At the r²SCAN+rVV10 level, Bi$_2$CdBaKCs in Pmc2$_1$, #26 shows a PDOS(E$_F$) of barium 5d orbitals per eV per atom of Ba of 0.002, a PDOS(E$_F$) of cadmium 4d orbitals per eV per atom of Cd of 0.00, a PDOS(E$_F$) of bismuth 6s orbitals per eV per atom of Bi of 0.00 and a PDOS(E$_F$) of bismuth 6p orbitals per eV per atom of Bi of 0.021. According to r²SCAN, Sn$_4$PdRh$_3$Ba$_2$ in P$\bar{4}$m2, #115 has a PDOS(E$_F$) of barium 5d orbitals per eV per atom of Ba of 0.59, a PDOS(E$_F$) of rhodium 4d orbitals per eV per atom of Rh of 0.79, a PDOS(E$_F$) of palladium 4d orbitals per eV per atom of Pd of 0.33, a PDOS(E$_F$) of tin 5s orbitals per eV per atom of Sn of 0.063 and a PDOS(E$_F$) of tin 5p orbitals per eV per atom of Sn of 0.62. According to r²SCAN, AlPd$_3$Ca$_2$ in R$\bar{3}$m, #166 has a PDOS(E$_F$) of calcium 3d orbitals per eV per atom of Ca of 0.23, a PDOS(E$_F$) of palladium 4d orbitals per eV per atom of Pd of 0.17 and a PDOS(E$_F$) of aluminum 3p orbitals per eV per atom of Al of 0.74. According to r²SCAN, Sn$_2$InCu$_2$ in C2/c, #15 has a PDOS(E$_F$) of copper 3d orbitals per eV per atom of Cu of 0.074, a PDOS(E$_F$) of indium 5s orbitals per eV per atom of In of 0.11, a PDOS(E$_F$) of indium 5p orbitals per eV per atom of In of 0.24, a PDOS(E$_F$) of tin 5s orbitals per eV per atom of Sn of 0.068 and a PDOS(E$_F$) of tin 5p orbitals per eV per atom of Sn of 0.38. According to r²SCAN+rVV10, Cu2HgGeTe3S in Cm has a PDOS(E$_F$) of copper 3d orbitals per eV per atom of Cu of 0.018, a PDOS(E$_F$) of mercury 5d orbitals per eV per atom of Hg of 0.001, a PDOS(E$_F$) of germanium 4s orbitals per eV per atom of Ge of 0.003, a PDOS(E$_F$) of germanium 4p orbitals per eV per atom of Ge of 0.002, a PDOS(E$_F$) of tellurium 5s orbitals per eV per atom of Te of 0.001 and a PDOS(E$_F$) of tellurium 5p orbitals per eV per atom of Te of 0.021. According to r²SCAN, Zr$_2$C in R$\bar{3}$m, #166 has a PDOS(E$_F$) of zirconium 4d orbitals per eV per atom of Zr of 0.69 and a PDOS(E$_F$) of carbon 2p orbitals per eV per atom of C of 0.069. According to r²SCAN, AgCoSrP in P4/nmm, #129 has a PDOS(E$_F$) of strontium 4d orbitals per eV per atom of Sr of 0.38, a PDOS(E$_F$) of cobalt 3d orbitals per eV per atom of Co of 0.67, a PDOS(E$_F$) of silver 4d orbitals per eV per atom of Ag of 0.025 and a PDOS(E$_F$) of phosphorus 3p orbitals per eV per atom of P of 0.29. According to r²SCAN, Ce2GaAl5 in Amm2 has a PDOS(E$_F$) of cerium 5d orbitals per eV per atom of Ce of 0.47, a PDOS(E$_F$) of cerium 4f orbitals per eV per atom of Ce of 1.52, a PDOS(E$_F$) of gallium 4s orbitals per eV per atom of Ga of 0.024, a PDOS(E$_F$) of gallium 4p orbitals per eV per atom of Ga of 0.18 and a PDOS(E$_F$) of aluminum 3p orbitals per eV per atom of Al of 0.21. At the r²SCAN level, Au$_5$Pd$_5$Sc$_2$ in C2/m, #12 shows a PDOS(E$_F$) of scandium 3d orbitals per eV per atom of Sc of 0.38, a PDOS(E$_F$) of palladium 4d orbitals per eV per atom of Pd of 0.16 and a PDOS(E$_F$) of gold 5d orbitals per eV per atom of Au of 0.070. At the r²SCAN level, Zr32C31 in Pm-3m shows a PDOS(E$_F$) of zirconium 4d orbitals per eV per atom of Zr of 0.12 and a PDOS(E$_F$) of carbon 2p orbitals per eV per atom of C of 0.15. At the r²SCAN level, Pt$_9$Cr$_2$V in P4/mmm, #123 shows a PDOS(E$_F$) of vanadium 3d orbitals per eV per atom of V of 1.66, a PDOS(E$_F$) of chromium 3d orbitals per eV per atom of Cr of 1.37 and a PDOS(E$_F$) of platinum 5d orbitals per eV per atom of Pt of 1.02. At the r²SCAN+rVV10 level, BiTl$_3$Po in P2$_1$/m, #11 shows a PDOS(E$_F$) of thallium 6s orbitals per eV per atom of Tl of 0.010, a PDOS(E$_F$) of thallium 6p orbitals per eV per atom of Tl of 0.065, a PDOS(E$_F$) of bismuth 6s orbitals per eV per atom of Bi of 0.020, a PDOS(E$_F$) of bismuth 6p orbitals per eV per atom of Bi of 0.085 and a PDOS(E$_F$) of polonium 6p orbitals per eV per atom of Po of 0.031. At the r²SCAN level, Pt3Cu2Au in Fddd shows a PDOS(E$_F$) of platinum 5d orbitals per eV per atom of Pt of 0.61, a PDOS(E$_F$) of copper 3d orbitals per eV per atom of Cu of 0.11 and a PDOS(E$_F$) of gold 5d orbitals per eV per atom of Au of 0.10. At the r²SCAN level, InZn$_2$Sc in Amm2, #38 shows a PDOS(E$_F$) of scandium 3d orbitals per eV per atom of Sc of 0.77, a PDOS(E$_F$) of zinc 3d orbitals per eV per atom of Zn of 0.008, a PDOS(E$_F$) of indium 5s orbitals per eV per atom of In of 0.017 and a PDOS(E$_F$) of indium 5p orbitals per eV per atom of In of 0.27. At the r²SCAN level, CuRuSc2 in P4/mmm shows a PDOS(E$_F$) of scandium 3d orbitals per eV per atom of Sc of 0.57, a PDOS(E$_F$) of ruthenium 4d orbitals per eV per atom of Ru of 0.34 and a PDOS(E$_F$) of copper 3d orbitals per eV per atom of Cu of 0.11. At the r²SCAN level, orthorhombic Cu2GeSe3 in Imm2 shows a PDOS(E$_F$) of copper 3d orbitals per eV per atom of Cu of 0.11, a PDOS(E$_F$) of germanium 4s orbitals per eV per atom of Ge of 0.044, a PDOS(E$_F$) of germanium 4p orbitals per eV per atom of Ge of 0.060 and a PDOS(E$_F$) of selenium 4p orbitals per eV per atom of Se of 0.11.